First-principles data

Q: What does DFT-PBEsol give for a neutral Co vacancy (V$_{Co}$) (site 2 of 3) in Ag$_{3}$Co$_{5}$ (No. 10) (simulation box of 32 atoms)?
A: The mean density of states in a window of roughly ±0.4 eV centred on E$_{F}$ is 1.136 states/eV per atom, the spin polarization ratio near the Fermi energy is -71.81 %, the net spin magnetisation per cell is 32.34 Bohr magnetons and the maximum local spin moment is 1.801 Bohr magnetons.

Task: estimate the DFT (r2SCAN) result for Ni$_{2}$PtCo (No. 139).
Answer: mean density of states in a window of roughly ±0.4 eV centred on E$_{F}$ 0.990 states/eV per atom, spin polarization ratio near the Fermi energy -71.68 % and maximum local spin moment 2.057 Bohr magnetons

Q: What does r2SCAN+SOC give for a neutral C vacancy in Sc4CNSe2 (P2/m) (32-atom cell)?
A: The mean density of states in a window of roughly ±0.4 eV centred on E$_{F}$ is 0.339 states/eV per atom.

Task: estimate the v2-sregTM result for a neutral Ta vacancy in TaNb3V2C3 (P3m1) (36-atom cell).
Answer: mean density of states in a window of roughly ±0.4 eV centred on E$_{F}$ 0.592 states/eV per atom

Q: What does HSE03 give for Ba on the Sr site (Ba$_{Sr}$) in Al$_{3}$GaPt$_{4}$Sr$_{2}$ (No. 21) (1-in-6 replacement)?
A: The mean density of states in a window of roughly ±0.4 eV centred on E$_{F}$ is 0.417 states/eV per atom.

Task: estimate the DFT-PBEsol result for ordered Sn$_{2.5}$Si$_{0.5}$C (No. 6).
Answer: mean density of states in a window of roughly ±0.4 eV centred on E$_{F}$ 0.317 states/eV per atom

Task: estimate the vdW-DF3-opt1 result for Ga on the Mo site (Ga$_{Mo}$) (site 1 of 2) in MoN (No. 194) (1-in-16 replacement).
Answer: mean density of states in a window of roughly ±0.4 eV centred on E$_{F}$ 0.401 states/eV per atom

Task: estimate the hybrid DFT (HSE06) result for Cu on the W site (Cu$_{W}$) in Al$_{5}$W (No. 182) (1-in-6 replacement).
Answer: mean density of states in a window of roughly ±0.4 eV centred on E$_{F}$ 0.226 states/eV per atom

Task: estimate the BEEF-vdW result for CuAsTe (No. 62).
Answer: mean density of states in a window of roughly ±0.4 eV centred on E$_{F}$ 0.222 states/eV per atom

Q: What does MVS give for Ga on the Al site (Ga$_{Al}$) (next to 6 Ag, 7 Al and 1 Y) in Al$_{7}$Ag$_{5}$Y (No. 5) (1-in-14 replacement)?
A: The mean density of states in a window of roughly ±0.4 eV centred on E$_{F}$ is 0.231 states/eV per atom.

Task: estimate the DFT (LDA) result for Au4In2SnSb (Pmm2).
Answer: mean density of states in a window of roughly ±0.4 eV centred on E$_{F}$ 0.384 states/eV per atom

Q: What does HISS give for In$_{4}$Ni$_{2}$MgCa (No. 38)?
A: The mean density of states in a window of roughly ±0.4 eV centred on E$_{F}$ is 0.286 states/eV per atom.

Task: estimate the r2SCAN+D3(BJ)-ATM result for Y6Zn3AlGa2 (Immm) (+3.6% uniaxial strain along [001]).
Answer: mean density of states in a window of roughly ±0.4 eV centred on E$_{F}$ 0.570 states/eV per atom, elastic strain energy 10.10 meV per atom and uniaxial stress (tension positive) 3.988 GPa

Q: What does DFT (r2SCAN) give for neutral antisite Sb on the In sublattice (Sb$_{In}$) in InAgAu$_{2}$Sb (No. 156) (simulation box of 30 atoms)?
A: The mean density of states in a window of roughly ±0.4 eV centred on E$_{F}$ is 0.371 states/eV per atom.

Task: estimate the DFT (r2SCAN) result for Nb$_{2}$Ge (No. 140).
Answer: mean density of states in a window of roughly ±0.4 eV centred on E$_{F}$ 0.673 states/eV per atom

Q: What does DFT-PBEsol give for GaPd$_{8}$Ni$_{2}$ (No. 12) (spin-paired calculation)?
A: The mean density of states in a window of roughly ±0.4 eV centred on E$_{F}$ is 1.523 states/eV per atom and the ΔE relative to the ferromagnetic (FM) start is 56.61 meV per Ni atom.

Task: estimate the optB86b-vdW result for NiCo$_{2}$W (No. 123) (remark: doubtful: the average over energy may be far from the value at the Fermi level itself, and can even change the other way).
Answer: mean density of states in a window of roughly ±0.4 eV centred on E$_{F}$ 0.857 states/eV per atom

Task: estimate the DFT (LDA) result for Ga$_{2}$Cu$_{2}$ZrHf (No. 187) (+1% [0001] uniaxial strain).
Answer: mean density of states in a window of roughly ±0.4 eV centred on E$_{F}$ 0.662 states/eV per atom, elastic strain energy 0.287 meV per atom and uniaxial stress (tension positive) 0.956 GPa

Task: estimate the DFT (r2SCAN) result for PtPd$_{3}$Te$_{4}$ (No. 12).
Answer: mean density of states in a window of roughly ±0.4 eV centred on E$_{F}$ 0.504 states/eV per atom, Hill-averaged shear modulus G$_{H}$ 18.27 GPa, Hill-averaged Young's modulus 51.91 GPa, maximum zone-centre vibrational frequency of the computational cell 163.3 cm⁻¹, PdTe–PtTe mixing energy (P63/mmc endmembers as reference) -8.575 meV per atom and ν$_{H}$ 0.420

Q: What does MS-B86bl give for IrAsO$_{4}$ (No. 109)?
A: The mean density of states in a window of roughly ±0.4 eV centred on E$_{F}$ is 0.339 states/eV per atom, the spin polarization ratio near the Fermi energy is -14.54 % and the maximum local spin moment is 0.152 Bohr magnetons.

Q: What does rev-vdW-DF2 give for neutral antisite Se on the S sublattice (Se$_{S}$) (site 2 of 5) in W$_{3}$TaS$_{5}$Se$_{3}$ (No. 1) (simulation box of 24 atoms)?
A: The mean density of states in a window of roughly ±0.4 eV centred on E$_{F}$ is 0.235 states/eV per atom.

Task: estimate the DFT (LDA) result for Hf$_{3}$VS$_{4}$Te$_{4}$ (No. 156) (+1.2% shear, axes [11$\bar{2}$0] and [0001]).
Answer: mean density of states in a window of roughly ±0.4 eV centred on E$_{F}$ 0.424 states/eV per atom, spin polarization ratio near the Fermi energy 29.91 % and maximum local spin moment 1.383 Bohr magnetons

Q: What does DFT-PBEsol give for Mn4CoIr7 (C2) (remark: not the ground state; doubtful)?
A: The mean density of states in a window of roughly ±0.4 eV centred on E$_{F}$ is 1.089 states/eV per atom, the spin polarization ratio near the Fermi energy is 7.37 % and the maximum local spin moment is 1.668 Bohr magnetons.

Q: What does TM give for W$_{3}$VSe$_{5}$Te$_{3}$ (No. 156)?
A: The mean density of states in a window of roughly ±0.4 eV centred on E$_{F}$ is 0.540 states/eV per atom, the spin polarization ratio near the Fermi energy is 14.54 % and the maximum local spin moment is 1.116 Bohr magnetons.